Simulation summary

According to r2SCAN+rVV10, BaAl2O(BO3)2 (R32) has a net magnetization of 0.0 Bohr magnetons per atom. According to r²SCAN, IrPt (No. 129) has a net magnetization of 0.0 Bohr magnetons per atom.